DFT results

With DFT (r2SCAN), we obtain for Nb5Pt (Cmmm) a theoretical band gap of 0.00 eV.

With DFT (r2SCAN), we obtain for tetragonal Ga3CuTi12 (No. 123) a theoretical band gap of 0.00 eV.